DFT results

- MgCN2 in R-3m: LDA cell volume V (hexagonal axes, Z = 3) 125.1 Å³
- ordered SnGe0.5Si1.5N4 in Pm, No. 6: PBE cell volume V (14 atoms) 181.3 Å³, volume per atom 12.95 Å³
- CaTiIrAl in F-43m: PET-OMAD-S (machine-learned potential) cell volume V 264.6 Å³, number of formula units Z 4
- Ga2Ca2O5 in Ima2, No. 46: r2SCAN cell volume V 438.4 Å³, number of atoms in the cell 36
- AlPt4Cd3 in I4/mmm, No. 139: HSE06 cell volume V (Z = 2) 261.9 Å³
- InPdCa2 in P4/mmm, No. 123: r2SCAN cell volume V 99.20 Å³, number of formula units Z 1
- InGaN2 in P4/mmm, No. 123: PBE cell volume V 46.22 Å³, number of formula units Z 1
- Ta2S3 in P63/mmc, No. 194: r2SCAN cell volume V 183.7 Å³, number of formula units Z 2, volume per atom 18.37 Å³
- K4BiPu3Se8 in R-3m: r2SCAN+rVV10 cell volume V (hexagonal axes) 1440 Å³, number of atoms in the cell 48
- BiLa2Sb in P4/mmm, No. 123: r2SCAN+rVV10 cell volume V 142.3 Å³, number of atoms in the cell 4
- ordered Sr0.05Ca0.95 in P4/mmm, No. 123: r2SCAN cell volume V 875.6 Å³, number of atoms in the cell 20, volume per atom 43.78 Å³
- monoclinic LiBO2: SevenNet-l3i5 (machine-learned potential) cell volume V (Z = 4) 159.4 Å³, volume per atom 9.965 Å³
- MnKO2 in P-4m2, No. 115: r2SCAN cell volume V 577.3 Å³, number of atoms in the cell 32
- CuIr3Tb2 in R-3m, No. 166: r2SCAN cell volume V (hexagonal axes, Z = 3) 312.5 Å³
- Co5Ru in P-62m, No. 189: r2SCAN+rVV10 cell volume V (Z = 1) 67.39 Å³
- SiH4 in C2/c, No. 15: PBEsol+D3(BJ) cell volume V (Z = 4) 207.0 Å³
- VAg3S3Te in R3m, No. 160: SevenNet-l3i5 (machine-learned potential) cell volume V (hexagonal axes) 686.6 Å³, number of formula units Z 3, volume per atom 28.61 Å³
- HfTl2Cl2Br4 in C2/m, No. 12: SevenNet-l3i5 (machine-learned potential) cell volume V (Z = 2) 611.6 Å³
- Nb2Si3C5 in R3m, No. 160: revPBE cell volume V (hexagonal axes) 368.0 Å³, number of atoms in the cell 30
- BeZr2B3 in P-6m2, No. 187: r2SCAN cell volume V (Z = 1) 65.70 Å³
- Nb2CuSb3 in P-4m2, No. 115: LDA cell volume V (Z = 1) 115.2 Å³
- cubic TaScPb2O6 in Fm-3m, No. 225: SevenNet-0 (machine-learned potential) cell volume V 553.3 Å³, number of atoms in the cell 40
- AlTa2 in P63/mmc, No. 194: vdW-DF3-opt2 cell volume V 101.4 Å³, number of formula units Z 2
- PtSr2 in R-3m, No. 166: optB86b-vdW cell volume V (hexagonal axes) 334.0 Å³, number of formula units Z 3